First-principles data

We ran SevenNet-l3i5 (machine-learned potential) on hexagonal PtSiTi (P-62m, #189) and found that its elastic tensor component C44 is 77.67 GPa, its Poisson's ratio (Voigt–Reuss–Hill average) is 0.342, its polycrystalline P-wave velocity is 5.185 km/s, its transverse acoustic velocity vT in polycrystalline form is 2.543 km/s and its elastic Debye temperature θD is 344.9 K.